DFT results

NiCsH$_{3}$ (space group P6$_{3}$/mmc) | r2SCAN meta-GGA | field gradient Vzz (Cs) 9.13 ×10²¹ V/m² | field gradient's asymmetry (Cs) 0.00 | quadrupole coupling size (Cs) 0.757 MHz | highest NQR line (Cs) 0.162 MHz | field gradient Vzz (Ni) -2.49 ×10²¹ V/m² | field gradient's asymmetry (Ni) 0.00
InRh$_{4}$NbMg$_{2}$ (space group P4/mmm) | r2SCAN meta-GGA | field gradient Vzz (In) -0.72 ×10²¹ V/m² | field gradient's asymmetry (In) 0.00 | quadrupole coupling size (In) 13.5 MHz | highest NQR line (In) 2.25 MHz
MnCr$_{2}$V$_{3}$ (space group P4/mmm) | r2SCAN meta-GGA | field gradient Vzz (Cr) 1.02 ×10²¹ V/m² | field gradient's asymmetry (Cr) 0.00 | quadrupole coupling size (Cr) 3.69 MHz | highest NQR line (Cr) 1.84 MHz | field gradient Vzz (Mn) -1.79 ×10²¹ V/m² | field gradient's asymmetry (Mn) 0.00
Zn$_{2}$Ni$_{3}$Mn (space group P4/mmm) | r2SCAN meta-GGA | field gradient Vzz (Mn) 1.45 ×10²¹ V/m² | field gradient's asymmetry (Mn) 0.00 | quadrupole coupling size (Mn) 11.6 MHz | highest NQR line (Mn) 3.48 MHz | field gradient Vzz (Zn) -0.50 ×10²¹ V/m² | field gradient's asymmetry (Zn) 0.00
WCs$_{2}$BrF$_{6}$ (space group C2/m) | r2SCAN+U | field gradient Vzz (Cs) -2.18 ×10²¹ V/m² | field gradient's asymmetry (Cs) 0.63 | quadrupole coupling size (Cs) 0.181 MHz | highest NQR line (Cs) 0.037 MHz | field gradient Vzz (W) 27.7 ×10²¹ V/m² | field gradient's asymmetry (W) 0.46
Y2Rh5Zn2In (space group P4/mbm) | r2SCAN meta-GGA | field gradient Vzz (Y) -4.10 ×10²¹ V/m² | field gradient's asymmetry (Y) 0.21 | field gradient Vzz (Zn) -5.02 ×10²¹ V/m² | field gradient's asymmetry (Zn) 0.37 | quadrupole coupling size (Zn) 14.8 MHz | highest NQR line (Zn) 4.33 MHz
C$_{18}$H$_{17}$ClFNOS (space group P2$_{1}$) | r2SCAN+rVV10 | field gradient Vzz (Cl) 35.8 ×10²¹ V/m² | field gradient's asymmetry (Cl) 0.11 | quadrupole coupling size (Cl) 70.8 MHz | highest NQR line (Cl) 35.5 MHz | field gradient Vzz (F) 27.8 ×10²¹ V/m² | field gradient's asymmetry (F) 0.17
CuPd$_{9}$Nb$_{2}$ (space group P4/mmm) | r2SCAN meta-GGA | field gradient Vzz (Cu) 0.95 ×10²¹ V/m² | field gradient's asymmetry (Cu) 0.00 | quadrupole coupling size (Cu) 5.07 MHz | highest NQR line (Cu) 2.54 MHz
Al$_{3}$Ga$_{2}$Zr (space group C2/c) | r2SCAN meta-GGA | field gradient Vzz (Zr) -2.74 ×10²¹ V/m² | field gradient's asymmetry (Zr) 0.45 | quadrupole coupling size (Zr) 11.7 MHz | highest NQR line (Zr) 3.37 MHz | field gradient Vzz (Ga) -5.80 ×10²¹ V/m² | field gradient's asymmetry (Ga) 0.76
LaNiGa6 (space group P4/mmm) | r2SCAN meta-GGA | field gradient Vzz (La) 5.08 ×10²¹ V/m² | field gradient's asymmetry (La) 0.00 | quadrupole coupling size (La) 25.3 MHz | highest NQR line (La) 5.42 MHz | field gradient Vzz (Ni) -1.13 ×10²¹ V/m² | field gradient's asymmetry (Ni) 0.00
ZnFe$_{5}$Ti$_{4}$ (space group P4/mmm) | r2SCAN meta-GGA | field gradient Vzz (Zn) -0.73 ×10²¹ V/m² | field gradient's asymmetry (Zn) 0.00 | quadrupole coupling size (Zn) 2.15 MHz | highest NQR line (Zn) 0.645 MHz
Cr2TiTe4 (space group C2/m) | r2SCAN+rVV10 | field gradient Vzz (Cr) -0.63 ×10²¹ V/m² | field gradient's asymmetry (Cr) 0.34 | quadrupole coupling size (Cr) 2.30 MHz | highest NQR line (Cr) 1.17 MHz | field gradient Vzz (Ti) -2.47 ×10²¹ V/m² | field gradient's asymmetry (Ti) 0.71
BaAg2TiO4 (space group I222) | r2SCAN meta-GGA | field gradient Vzz (Ag) 14.0 ×10²¹ V/m² | field gradient's asymmetry (Ag) 0.84 | field gradient Vzz (Ba) -8.46 ×10²¹ V/m² | field gradient's asymmetry (Ba) 0.34 | quadrupole coupling size (Ba) 48.3 MHz | highest NQR line (Ba) 24.6 MHz
Ga$_{2}$InRh$_{2}$ (space group P4/mbm) | r2SCAN meta-GGA | field gradient Vzz (Ga) -5.78 ×10²¹ V/m² | field gradient's asymmetry (Ga) 0.47 | quadrupole coupling size (Ga) 23.9 MHz | highest NQR line (Ga) 12.4 MHz
NaGeBr$_{3}$ (space group R3c) | r2SCAN+rVV10 | field gradient Vzz (Na) -0.05 ×10²¹ V/m² | field gradient's asymmetry (Na) 0.00 | quadrupole coupling size (Na) 0.127 MHz | highest NQR line (Na) 0.063 MHz | field gradient Vzz (Ge) -2.23 ×10²¹ V/m² | field gradient's asymmetry (Ge) 0.00
Ra2SrPuO6 (space group P21/c) | r2SCAN+U | field gradient Vzz (Ra) -13.7 ×10²¹ V/m² | field gradient's asymmetry (Ra) 0.16 | field gradient Vzz (Sr) 1.27 ×10²¹ V/m² | field gradient's asymmetry (Sr) 0.68 | quadrupole coupling size (Sr) 9.37 MHz | highest NQR line (Sr) 1.50 MHz
PtPdNb (space group Cmcm) | r2SCAN meta-GGA | field gradient Vzz (Nb) 2.99 ×10²¹ V/m² | field gradient's asymmetry (Nb) 0.61 | quadrupole coupling size (Nb) 23.2 MHz | highest NQR line (Nb) 3.74 MHz | field gradient Vzz (Pd) -4.56 ×10²¹ V/m² | field gradient's asymmetry (Pd) 0.93
La(SH)2Br (space group P21/m) | r2SCAN meta-GGA | field gradient Vzz (La) 3.52 ×10²¹ V/m² | field gradient's asymmetry (La) 0.71 | quadrupole coupling size (La) 17.5 MHz | highest NQR line (La) 3.55 MHz | field gradient Vzz (Br) -6.43 ×10²¹ V/m² | field gradient's asymmetry (Br) 0.83
NaTe$_{6}$ (space group C2/c) | r2SCAN+rVV10 | field gradient Vzz (Na) -0.46 ×10²¹ V/m² | field gradient's asymmetry (Na) 0.11 | quadrupole coupling size (Na) 1.17 MHz | highest NQR line (Na) 0.585 MHz
PtYCa (space group P-62m) | r2SCAN meta-GGA | field gradient Vzz (Ca) 1.48 ×10²¹ V/m² | field gradient's asymmetry (Ca) 0.06 | quadrupole coupling size (Ca) 1.46 MHz | highest NQR line (Ca) 0.313 MHz | field gradient Vzz (Y) -3.51 ×10²¹ V/m² | field gradient's asymmetry (Y) 0.20
In$_{6}$IrMg$_{12}$ (space group R-3) | r2SCAN meta-GGA | field gradient Vzz (In) 6.22 ×10²¹ V/m² | field gradient's asymmetry (In) 0.56 | quadrupole coupling size (In) 116 MHz | highest NQR line (In) 18.8 MHz
SnIn$_{6}$ (space group R-3) | r2SCAN meta-GGA | field gradient Vzz (In) -6.56 ×10²¹ V/m² | field gradient's asymmetry (In) 0.21 | quadrupole coupling size (In) 122 MHz | highest NQR line (In) 20.3 MHz | field gradient Vzz (Sn) -5.10 ×10²¹ V/m² | field gradient's asymmetry (Sn) 0.00
WLiF$_{6}$ (space group P-1) | r2SCAN+U | field gradient Vzz (Li) 0.025 ×10²¹ V/m² | field gradient's asymmetry (Li) 0.58 | quadrupole coupling size (Li) 0.024 MHz | highest NQR line (Li) 0.013 MHz | field gradient Vzz (W) -29.8 ×10²¹ V/m² | field gradient's asymmetry (W) 0.34
Zn$_{9}$Co$_{2}$Sr (space group I4$_{1}$/amd) | r2SCAN meta-GGA | field gradient Vzz (Sr) 0.85 ×10²¹ V/m² | field gradient's asymmetry (Sr) 0.00 | quadrupole coupling size (Sr) 6.29 MHz | highest NQR line (Sr) 1.05 MHz | field gradient Vzz (Co) 6.34 ×10²¹ V/m² | field gradient's asymmetry (Co) 0.72